DFT results

PtO2 (Cmce)
functional: HSE06
calculated Eg (direct): 3.42 eV

(NO₂)NbF₆ (Cmmm)
functional: HSE06
calculated Eg (direct): 6.11 eV

ZnMn₃(P₂O₇)₂ (P2₁/c)
functional: r2SCAN+U
calculated Eg (direct): 3.41 eV

CaSnCl4 (C2/m)
functional: HSE06
calculated Eg (direct): 3.94 eV
calculated band gap including spin-orbit coupling: 3.76 eV
calculated direct band gap with SOC: 3.88 eV

C₁₆H₁₁Cl₂CuN₃O₂ (P1̄)
functional: HSE06
calculated Eg (direct): 3.29 eV

CsAl(SeO4)2 (C2/m)
functional: HSE06
calculated Eg (direct): 5.70 eV
calculated band gap including spin-orbit coupling: 5.62 eV

sodalite (Na₄Al₃Si₃O₁₂Cl)
functional: HSE06
calculated Eg (direct): 6.51 eV
calculated band gap including spin-orbit coupling: 6.51 eV

LaLuSe3 (Pnma)
functional: HSE06
calculated Eg (direct): 2.36 eV
calculated band gap including spin-orbit coupling: 1.89 eV

Sr3Ca3Ru4O14 (P1)
functional: HSE06
calculated Eg (direct): 0.99 eV

CeV₃(BO₃)₄ (R32)
functional: HSE06
calculated Eg (direct): 2.96 eV

calcium rhenium nitride (CaReN₃) (C2/c)
functional: HSE06
calculated Eg (direct): 2.96 eV
calculated band gap including spin-orbit coupling: 2.80 eV
calculated direct band gap with SOC: 2.90 eV

CuMgGe₃N₅ (P2₁)
functional: r2SCAN
calculated Eg (direct): 0.39 eV